We ran PBEsol+DMFT on the (010) surface of NbFeP in Pnma (5.3 Å film) and found that its electronic heat capacity coefficient γ is 12.678 mJ/(mol K²).

When AgPt2Ru3 in Cm, monoclinic is calculated with PBEsol+DMFT, the electronic heat capacity coefficient γ is 19.140 mJ/(mol K²).

We ran PBEsol+DMFT on the (110) surface plane of Al2Ru3Ta in P4/mmm, tetragonal (4.3 Å film) and found that its electronic heat capacity coefficient γ is 23.760 mJ/(mol K²).

We ran PBEsol+DMFT on the (110) surface of YPtPdIn in F-43m (4.7 Å film) and found that its electronic heat capacity coefficient γ is 3.500 mJ/(mol K²).